DFT results

- AgCuAu₃Sn₃ (space group P3m1, no. 156), +3% isotropic strain within the (101̄0) plane: PBEsol cell volume per atom 20.9 Å³ per atom
- BaYCuSe₃ (space group P2₁/m, no. 11): r²SCAN+rVV10 electron band mass 0.52 mₑ
- Ca₄Au₃Sn (space group R3̄m, no. 166): r2SCAN real part of the dielectric constant at a wavelength of 633 nm -12, imaginary relative permittivity (2nk) at 633 nm 8.3
- Rb3Ge2Br7 (space group P21/c): r²SCAN+rVV10 shifted to the HSE06 gap photon energy at which the direct absorption coefficient reaches 1 μm⁻¹ 3.73 eV, calculated offset of the absorption onset above the band gap 0.11 eV, photon energy at which the direct absorption coefficient reaches 10 μm⁻¹ 4.05 eV, direct optical absorption coefficient α at λ = 589 nm 0.00 per μm, theoretical maximum power conversion efficiency of a 0.5 μm thick solar cell from direct absorption 0.5 %
- Na₂Pb₃ThTe₆ (space group C2/m, no. 12): r²SCAN+rVV10 hull distance 13 meV/atom, cohesion energy 3.65 eV atom⁻¹, calculated density 6.85 g/cm³, formation energy with SOC -0.856 eV atom⁻¹
- MgCd₂PbSSe₃ (space group Pm, no. 6): optB88-vdW cell volume per atom 28.9 Å³ per atom
- RbBeInCl4 (space group P21/m): r²SCAN+rVV10 b-axis hole mass mh,b 0.87 mₑ, hole effective mass at 2° from [101] 2.8 mₑ, hole effective mass at 16° from [101̄] 30 mₑ
- Cd2UO5 (space group C2/c): r2SCAN electron band mass 46.00 mₑ
- IrO2 on Si(111): r2SCAN interface energy -5.72 J/m²
- MgV₂O₂F₆ (space group C2, no. 5): r²SCAN+U shifted to the HSE06 gap 589 nm refractive index along an indicatrix axis inclined at 36° to a 1.57, refractive index at 589 nm at 18° to the c axis 1.88, refractive index along the b axis at 589 nm 1.94
- YAuGeTe₃ (space group Cmcm, no. 63): r²SCAN+rVV10 ε2 at 3 eV excluding the intraband (Drude) term 22, ε2 at 5 eV excluding the intraband (Drude) term 7.7
- CaAs2O6 (space group P-31m), Cl on O's site: HSE06 donor level (+/0) above Ev 4.62 eV, donor level (+/0) below Ec 1.09 eV, acceptor level (0/-) above Ev 4.63 eV, acceptor level (0/-) below Ec 1.08 eV
- La2Pd4AgAl3 (space group P-4m2): r2SCAN EFG tensor eigenvalue Vzz for La -4.94 ×10²¹ V/m², ηQ(La) 0.67, size of the La NMR quadrupolar coupling CQ 24.6 MHz, highest NQR transition frequency for La 5.02 MHz, EFG tensor eigenvalue Vzz for Ag 4.14 ×10²¹ V/m², ηQ(Ag) 0.00
- V₅CrAl₂ (space group I4/mmm, no. 139): r2SCAN ρλ figure of merit along the worst transport axis 44.4 ×10⁻¹⁶ Ω m²
- TaNb₂Mo₃ (space group Cmmm, no. 65): HSE06 formation energy per atom -0.09 eV atom⁻¹
- SrNbO₂N (space group Ima2, no. 46): r²SCAN shifted to the HSE06 gap refractive index for 589 nm light polarised parallel to the a-axis 2.79, refractive index along the b axis at 589 nm 3.00, refractive index at 589 nm for light polarized along c 2.45
- MgCo₃Al₂, (110)-oriented film, thickness of about 8 Å, with substitution of the outermost Al by Ga: PBEsol+DMFT largest local d moment surviving at long times in the paramagnet 0.692 μ_B, max. instantaneous d moment 1.456 μ_B, quasiparticle mass enhancement 1.958
- CsAuIn₂S₄ (space group P3̄m1, no. 164), (011̄1)-oriented surface: r²SCAN+rVV10 specific surface energy 0.27 J/m²
- LaYAlSi (space group Amm2, no. 38): r2SCAN unscreened free-carrier plasma energy ħω_p 2.82 eV, minimum Drude plasma frequency over polarization directions 2.12 eV, first (lowest) plasmon energy 13.24 eV, solar-weighted absorptance of an optically thick sample 52 %, fraction of daylight transmitted by a 10-nm-thick film 29 %, bandwidth of hyperbolic dispersion 0.00 eV
- Y₄Ga₂O₉ (space group P2₁/c, no. 14): r2SCAN hull distance 29 meV/atom, cohesion energy 6.46 eV atom⁻¹, calculated density 5.09 g/cm³
- NaAuH₂ (space group R3̄m, no. 166): LDA (remark: doubtful: it relaxed to a cell whose proportions differ from the given one's by over 8%) lowest zone-centre optic mode frequency (negative when imaginary) 164.4 cm⁻¹
- Mn₂Nb₃VO₁₂ (space group Pc, no. 7): r²SCAN+U shifted to the HSE06 gap calculated offset of the absorption onset above the band gap 0.19 eV, photon energy at which the direct absorption coefficient reaches 10 μm⁻¹ 2.57 eV, direct optical absorption coefficient α at λ = 589 nm 0.00 per μm, theoretical maximum power conversion efficiency of a 0.5 μm thick solar cell from direct absorption 15.8 %
- Ca₄MgZnIn₂ (space group R3̄m, no. 166): r2SCAN incompressibility 36 GPa
- W2B (space group I4/mcm), Bi substituting for W, 1 in 16: optB88-vdW DOS within ~0.4 eV of EF 0.511 states/eV per atom